Calculated properties

Crystal  Space group  Method  Result
dolomite-type B2O6SnSr  R-3  r²SCAN  first moment of the normalized strontium partial phonon density of states 131 cm^-1; first moment of the normalized tin partial phonon density of states 212 cm^-1; first moment of the normalized boron partial phonon density of states 902 cm^-1; first moment of the normalized oxygen partial phonon density of states 504 cm^-1
O3PbV  P4mm  r²SCAN+U  first moment of the normalized lead partial phonon density of states 92 cm^-1; first moment of the normalized vanadium partial phonon density of states 341 cm^-1; first moment of the normalized oxygen partial phonon density of states 397 cm^-1
AsBa  P-62m  r²SCAN+rVV10  first moment of the normalized barium partial phonon density of states 87 cm^-1; first moment of the normalized arsenic partial phonon density of states 124 cm^-1
MgMnO6Si2  C2/c  r²SCAN+U  first moment of the normalized magnesium partial phonon density of states 310 cm^-1; first moment of the normalized manganese partial phonon density of states 200 cm^-1; first moment of the normalized silicon partial phonon density of states 589 cm^-1; first moment of the normalized oxygen partial phonon density of states 505 cm^-1
CaF6Nb  C2/m  r²SCAN  first moment of the normalized calcium partial phonon density of states 237 cm^-1; first moment of the normalized niobium partial phonon density of states 256 cm^-1; first moment of the normalized fluorine partial phonon density of states 238 cm^-1
Ba2InO6Sb  Fm-3m  r²SCAN  first moment of the normalized barium partial phonon density of states 108 cm^-1; first moment of the normalized indium partial phonon density of states 185 cm^-1; first moment of the normalized antimony partial phonon density of states 247 cm^-1; first moment of the normalized oxygen partial phonon density of states 377 cm^-1
Cu2ZnSiTe3S  Cm  r²SCAN  first moment of the normalized copper partial phonon density of states 124 cm^-1; first moment of the normalized zinc partial phonon density of states 130 cm^-1; first moment of the normalized silicon partial phonon density of states 320 cm^-1; first moment of the normalized tellurium partial phonon density of states 120 cm^-1; first moment of the normalized sulfur partial phonon density of states 261 cm^-1
BeCu2GeTe4  I-4  r²SCAN+rVV10  first moment of the normalized copper partial phonon density of states 134 cm^-1; first moment of the normalized beryllium partial phonon density of states 427 cm^-1; first moment of the normalized germanium partial phonon density of states 179 cm^-1; first moment of the normalized tellurium partial phonon density of states 119 cm^-1